First-principles data

With r2SCAN, we obtain for TaTiWMo (space group P4mm) a phonon-limited basal-plane resistivity at 300 K of 17.00 μΩ-cm, a ρ<sub>ph</sub>(300 K) along c of 17.75 μΩ-cm, an electron-phonon interaction constant lambda of 0.918 and an electronic mean free path ℓ at 300 K of 3.584 nm.
Calculations on V<sub>2</sub>ZrB<sub>2</sub> (space group I4/mmm) with r2SCAN yield a phonon-limited basal-plane resistivity at 300 K of 11.26 μΩ-cm, a ρ<sub>ph</sub>(300 K) along c of 13.00 μΩ-cm, an electron-phonon interaction constant lambda of 0.288 and an electronic mean free path ℓ at 300 K of 9.938 nm.